Zr<sub>2</sub>HfMg<sub>2</sub> [I4/mmm, no. 139]; r2SCAN; volume: 22.7 Å³ per atom
GaSe<sub>2</sub> [P-1, no. 2]; rVV10 (remark: doubtful: it relaxed to a cell whose proportions differ from the given one's by over 8%); volume: 26.4 Å³ per atom